| Crystal | Space group | Method | Result |
|---|---|---|---|
| Na<sub>2</sub>MgC<sub>2</sub>O<sub>6</sub> | No. 166 | PBEsol0 | conventional cell volume (hexagonal axes, 33 atoms) 343.2 Å³ |
| CdMgZn<sub>3</sub>S<sub>2</sub>Te<sub>3</sub> | No. 8 | SOGGA | unit cell volume 517.0 Å³; number of formula units Z 2 |
| HfSiC<sub>2</sub> | No. 156 | PBE | volume of the unit cell (Z = 2) 106.1 Å³ |
| Na<sub>2</sub>PdC<sub>2</sub> | No. 164 | r2SCAN | cell volume V 89.21 Å³; number of formula units Z 1 |
| NiCu<sub>3</sub> | No. 65 | r2SCAN | unit-cell volume (Z = 2) 89.60 Å³; volume per atom 11.20 Å³ |
| GaSb<sub>3</sub>As<sub>4</sub> | No. 160 | PBE | unit cell volume (hexagonal axes) 846.4 Å³; number of atoms in the cell 24; volume per atom 35.27 Å³ |
| MoIrCuAl3 | P2/m | SevenNet-0 (machine-learned potential) | cell volume (6 atoms) 102.3 Å³ |
| Ti3Mo3RhCu | R3 | HSE06 | conventional cell volume (hexagonal axes) 358.2 Å³; number of atoms in the cell 24; volume per atom 14.92 Å³ |